monoclinic La3Cu4Al2 (C2/m); DFT (r2SCAN); average QTAIM charge of La: 1.24 e; average QTAIM charge of Cu: -1.15 e; average QTAIM charge of Al: 0.44 e
Mo6Ni7 (R-3m), +2% uniaxial strain along [1-100]; PBEsol+DMFT; theoretical Eg: 0.00 eV
orthorhombic Ag2GeS3 (Cmc2_1); DFT (PBE); formation energy from the elements: -0.23 eV atom⁻¹ [observed: formation enthalpy -198 kJ/mol (298 K, EMF)]
triclinic SrFe2IrO6(O2) (P-1); r²SCAN+U; calculated density: 5.84 g cm⁻³
monoclinic AlV3O9 (C2/c), Si atom occupying an Al lattice site (Si_Al); hybrid DFT (HSE06) (remark: further charges may be stable); trap level Et − Ev (0/+): 3.16 eV; trap depth Ec − Et (0/+): 0.74 eV
orthorhombic Sr2MnS3 (Pnma); DFT (r2SCAN); average on-site plus induced spin moment μs per Mn: 4.91 Bohr magnetons
matlockite-type lead fluoride iodide; r²SCAN + SOC; undoped Seebeck coefficient at 900 K: -687 uV/K
monoclinic ordered In0.75Al0.25P0.5Sb0.5 (Pm); DFT (r2SCAN); lattice constant a: 6.075 Å; cell length b: 4.305 Å; c lattice constant: 8.710 Å
orthorhombic Y2Au6Cd (Immm); DFT (r2SCAN); theoretical Eg: 0.00 eV
orthorhombic antimony sulfide bromide (Pnma), conduction-band electrons; HSE06 + SOC; Seebeck coefficient S at T = 300 K and doping concentration 1e+18 cm⁻³: -558 uV/K; Seebeck coefficient S at T = 300 K and doping concentration 1e+19 cm⁻³: -361 uV/K; Seebeck coefficient S at T = 300 K and doping concentration 1e+20 cm⁻³: -171 uV/K; Seebeck coefficient S at T = 300 K and doping concentration 1e+21 cm⁻³: -24 uV/K
triclinic Zr3B2P8O24F10 (P-1); r²SCAN+rVV10; theoretical minimum direct energy gap: 5.21 eV
cubic ScHf6N8 (Fm-3m); DFT (r2SCAN); plasma energy ħω_p: 5.43 eV; rms electron group velocity at EF: 10.1 ×10⁵ m/s; ρ0 × λ: 17.6 ×10⁻¹⁶ Ω m²
cubic TiFe2Al (Fm-3m); GAM (remark: doubtful); density of states within about 0.2 eV of the Fermi energy: 1.235 states/eV per atom; Fermi-surface average of vF: 2.045 10⁵ m/s; spin polarization near the Fermi level: -54.51 %; largest local magnetic moment (spin contribution): 2.445 Bohr magnetons
tetragonal Pd5AgAs (P4/mmm); DFT (r2SCAN); unscreened Drude plasma energy: 5.19 eV; minimum unscreened ħω_p over polarizations: 5.10 eV; plasmonic quality factor −ε1/ε2 at 633 nm: 0.30; solar-weighted absorptance of an optically thick sample: 37 %; visible transmittance T_vis at a film thickness of 10 nm: 27 %; spectral width of the hyperbolic regime: 0.00 eV
monoclinic Sr10Si10O (C2/m), neutral interstitial N (N_i), supercell size: 42 atoms; hybrid DFT (HSE06); density of states within about 0.4 eV of the Fermi energy: 0.183 states/eV per atom
monoclinic Y2Cr4Ga3N3 (C2/c); DFT (r2SCAN); energy offset ΔE to the next same-spin valence band: 0.06 eV
orthorhombic Sr3Al3Si2 (Cmcm); DFT (r2SCAN); interband ε2 at 3 eV: 13; interband ε2 at 5 eV: 5.8
triclinic C12H24Cl4CuN6O8S2 (P-1); r²SCAN+rVV10; main component Vzz of the EFG tensor at Cu: -8.29 ×10²¹ V/m²; Cu-site field-gradient asymmetry parameter: 0.04; size of the Cu NMR quadrupolar coupling CQ: 44.1 MHz; highest Cu NQR frequency: 22.1 MHz; main component Vzz of the EFG tensor at S: -1.38 ×10²¹ V/m²; S-site field-gradient asymmetry parameter: 0.33
Tl2AcPuS4 (P2/m); r²SCAN+rVV10; net magnetization: 0.62 μB per atom
tetragonal silver bismuth tungstate (I-4); DFT (r2SCAN); peak electromechanical coupling k² of the shear thickness mode: 2.6 %; highest transverse thin-film piezoelectric coefficient e31,f: 0.87 C m⁻²; largest energy harvesting figure of merit e31,f²/ε: 2.0 GPa
triclinic manganese(II) orthovanadate (P-1), cell parameters taken from Zn3V2O8; DFT (PBEsol); min. optical phonon freq. at Γ (imag. as negative): -52.80 cm⁻¹
Rh2ZrIn (I4/mmm); DFT (r2SCAN); cell volume per atom: 16.9 Å3/atom
monoclinic Rb3HoSb2Te6 (C2/m); r²SCAN+rVV10; cell volume per atom: 36.8 Å3/atom
tetragonal AgAlSiSe4 (I-4), temp. 600 K; r²SCAN+rVV10; median phonon MFP for thermal transport: 23 nm; median heat-carrier speed: 1.8 km/s; median relaxation time of heat-carrying phonons: 11 ps
hexagonal MgNi2Cu3 (P6/mmm); AM05; cell volume per atom: 12.9 Å3/atom
Gd3ScO6 (Cmc21); DFT (r2SCAN); minimum Sc–O interatomic distance: 1.97 Å; minimum Gd–O interatomic distance: 2.27 Å
orthorhombic Pr6N3S4Br (Pnma); DFT (r2SCAN); B0: 76 GPa
HfNi8 (I4/mmm), (110) surface, 10.7 Å film; HISS; theoretical Eg: 0.00 eV
tetragonal ordered Sc0.5Al0.5N (I4_1/amd), -3% equibiaxial strain in (110); r²SCAN+rVV10; cell volume per atom: 9.5 Å3/atom
monoclinic Cs2Ga2O(BO3)2 (P2_1/c); DFT (r2SCAN); C11: 51.1 GPa; C12: 28.4 GPa; C13: 15.8 GPa; C22: 58.3 GPa; C23: 32.3 GPa; C33: 63.3 GPa
Ta2GaC (0001) grown on triclinic HZO (001) [baddeleyite (001)]; r²SCAN+rVV10 (remark: this method failed a lab check: work of separation); work of separation W_sep: 2.68 J/m2
tetragonal ScTiAg4Al2 (P4/mmm); DFT (r2SCAN); interband ε2 at 0.5 eV: 31; interband ε2 at 0.75 eV: 21; interband ε2 at 1 eV: 22; interband ε2 at 1.25 eV: 26; interband ε2 at 1.5 eV: 18; interband ε2 at 2 eV: 12